According to r²SCAN, irarsite (IrAsS) (space group P213, #198) has a volume of 16.4 Å³/atom.
According to GGA-PBEsol, the (010) surface of LaO2 (space group C2/m) (8.2 Å film) has a surface electron affinity of 1.06 eV.